DFT results

Task: estimate the PBEsol result for BiGaTeO6 in P312, trigonal (remark: without LO-TO splitting).
Answer: highest phonon wavenumber at q = 0 (without LO–TO splitting) 680 cm⁻¹

Q: What does LDA give for alpha-FeSi2 (remark: without LO-TO splitting)?
A: The highest phonon wavenumber at q = 0 (without LO–TO splitting) is 561 cm⁻¹.

Task: estimate the CHGNet 0.3.0 (machine-learned potential) result for SrAg5 in P6/mmm, hexagonal (ε_biax = +3% in the (11-20) plane) (remark: without LO-TO splitting).
Answer: highest phonon wavenumber at q = 0 (without LO–TO splitting) 164 cm⁻¹

Q: What does r2SCAN+rVV10 give for C4H12O3P2 in C2/c, monoclinic (remark: without LO-TO splitting)?
A: The highest phonon wavenumber at q = 0 (without LO–TO splitting) is 3162 cm⁻¹.